First-principles data

chalcopyrite ZnSnP2 (I-42d)
functional: r2SCAN+rVV10, with faces that a learned potential relaxed and DFT didn't
formation energy of a 5 nm particle, from slabs that a learned potential relaxed and DFT didn't: -0.087 eV per atom

Ti₁₇Y₆O₄₃ (#216)
functional: r2SCAN, with faces that a learned potential relaxed and DFT didn't
formation energy of a 5 nm particle, from slabs that a learned potential relaxed and DFT didn't: -3.320 eV per atom

MoFe3B4 (Pm)
functional: r2SCAN, with faces that a learned potential relaxed and DFT didn't
formation energy of a 5 nm particle, from slabs that a learned potential relaxed and DFT didn't: -0.086 eV per atom

β-iron(II) molybdate (#12)
functional: r2SCAN+U, with faces that a learned potential relaxed and DFT didn't
formation energy of a 5 nm particle, from slabs that a learned potential relaxed and DFT didn't: -1.788 eV per atom